First-principles data

rVV10 gives C₁₆H₁₂N₂O₈PtS₄ in P-1 a cell volume (Z = 1) of 482.5 Å³. DFT (PBE) predicts that SnPb₃Te₄ in P4/mmm has a unit-cell volume (Z = 1) of 278.5 Å³. DFT (PBEsol) predicts that Co₅IrMo₂ in Amm2 has a unit-cell volume (Z = 2) of 187.8 Å³ and a volume per atom of 11.74 Å³. r2SCAN+SOC gives InAuZr₄N₂ in P-6m2 a conventional cell volume of 135.8 Å³, a number of atoms in the cell of 8 and a volume per atom of 16.97 Å³. MACE-MPA-0 (machine-learned potential) predicts that SnHfSr₂O₆ in P4/mmm has a cell volume V (Z = 1) of 140.0 Å³ and a volume per atom of 14.00 Å³. DFT (PBEsol) predicts that full-Heusler SnVFe₂ has a cell volume (Z = 4) of 208.2 Å³. MACE-MPA-0 (machine-learned potential) gives WZrCs₂Cl₆ in P-3m1 (remark: doubtful: it relaxed to a cell whose proportions differ from the given one's by over 8%) a volume of the unit cell (10 atoms) of 288.4 Å³. vdW-DF gives AlBN₂ in P3m1 a conventional cell volume of 34.15 Å³ and a number of formula units Z of 1. r2SCAN meta-GGA gives Mo₁₃Ti₂Ta in P4/mmm a unit cell volume (Z = 1) of 251.8 Å³. PET-OMat-S (machine-learned potential) predicts that Be₃Hg₄Se₂Te₅ in R3m has a volume of the conventional unit cell (hexagonal axes) of 1211 Å³ and a number of atoms in the cell of 42. r2SCAN meta-GGA gives Cu2In2TiS4 in P42/mcm a unit cell volume (18 atoms) of 394.7 Å³. r2SCAN meta-GGA gives Al₃As₂Sb in I-4m2 a conventional cell volume of 299.7 Å³, a number of atoms in the cell of 12 and a volume per atom of 24.97 Å³.